formula & space group & theory & result \\
\hline
α-Ta$_5$Si$_3$ & - & PET-OMat-S (machine-learned potential) & unit cell volume (Z = 4) 513.1 Å³; volume per atom 16.03 Å³ \\
scotlandite (PbSO$_3$) & - & DFT (PBEsol) & unit cell volume 144.5 Å³; number of formula units Z 2 \\
Ga5 Pt3 Si1 & P3m1, No. 156 & DFT (r2SCAN) & unit cell volume 154.1 Å³; number of formula units Z 1; volume per atom 17.12 Å³ \\
Ca4 La1 & R$\bar{3}$m, No. 166 & DFT (PBEsol) & unit cell volume (hexagonal axes) 583.0 Å³; number of atoms in the cell 15 \\
Ag1 O8 P3 & C2/m, No. 12 & TPSS & unit cell volume (24 atoms) 313.0 Å³ \\
rock salt ZnO & Fm$\bar{3}$m, No. 225 & PET-OMat-S (machine-learned potential) & unit cell volume 81.76 Å³; number of formula units Z 4 \\
high quartz (SiO$_2$) & - & DFT (r2SCAN) & unit cell volume 123.0 Å³; number of formula units Z 3 \\
I2 Li5 N1 & Immm, No. 71 & DFT (PBEsol) & unit cell volume (16 atoms) 315.4 Å³; volume per atom 19.71 Å³ \\
chalcopyrite AgGaSe$_2$ & - & LAK & unit cell volume (Z = 4) 422.4 Å³ \\
Cu1 In2 N5 Si2 & Pbcm, No. 57 & DFT (r2SCAN) & unit cell volume (Z = 4) 510.0 Å³; volume per atom 12.75 Å³ \\
Mo2 Nb1 Ta3 W2 & I4mm, No. 107 & hybrid DFT (HSE06) & unit cell volume (16 atoms) 265.4 Å³; volume per atom 16.59 Å³ \\
H1 S1 Ta1 & R$\bar{3}$m, No. 166 & DFT (r2SCAN) & unit cell volume (hexagonal axes, 18 atoms) 247.5 Å³ \\
Br2 Cs1 F1 & P$\bar{6}$m2, No. 187 & DFT (r2SCAN) & unit cell volume (Z = 1) 161.5 Å³ \\
Cl1 N1 Sr2 & R$\bar{3}$m, No. 166 & AM05 & unit cell volume (hexagonal axes, Z = 3) 273.8 Å³ \\
Co4P4SeS3 & R3 & DFT (r2SCAN) & unit cell volume (hexagonal axes) 486.3 Å³; number of formula units Z 3 \\
Ga2 Ge2 Y1 & I4/mmm, No. 139 & PET-OMAD-S (machine-learned potential) & unit cell volume (Z = 2) 199.8 Å³ \\